First-principles data

AgSbS2 (P2/c, monoclinic) by r2SCAN meta-GGA -> r2SCAN gap without SOC 0.88 eV [experiment: AgSbS2 (phase not stated): band gap 1.73 eV]
NbTaAsP (Pc, monoclinic), +1% biaxial strain in the (010) plane by r2SCAN meta-GGA (remark: without LO-TO splitting) -> highest phonon wavenumber at q = 0 (without LO–TO splitting) 366 cm^-1
monoclinic Sc2O3, O vacancy, site 4i at 0.03 0 0.66 by DD-RSH-CAM (remark: further charges may be stable) -> ε(2+/+) − Ev 4.43 eV, Ec − ε(2+/+) 2.00 eV, ε(+/0) − Ev 4.91 eV, Ec − ε(+/0) 1.52 eV
3R-AlAgO2, -0.8% uniaxial strain along [1-100] by DFT (PBEsol) -> calculated smallest direct gap 2.765 eV